Computed values

Formula	Symmetry	Functional	Result
indium tantalum sulfide InTaS2	P-6m2	r2SCAN meta-GGA	conventional cell volume 83.84 Å³; number of atoms in the cell 4; volume per atom 20.96 Å³
dicalcium nitride	R-3m	r2SCAN meta-GGA	cell volume V (hexagonal axes, 9 atoms) 215.7 Å³
Li2GeTe3	Imm2	HSE06 hybrid DFT	unit-cell volume (Z = 2) 362.1 Å³
monazite-type strontium chromate	-	HSEsol	unit cell volume (Z = 4) 333.8 Å³